First-principles data

compound & symmetry & theory & electron polaron level below the CBM [eV] & energy gain on self-trapping of an excess electron [eV] & E_ST (electron localised on a metal or metalloid) [eV] \\
\hline
SiBr3F & Pnma & r²SCAN+rVV10 & 2.70 & 1.01 & 1.01 \\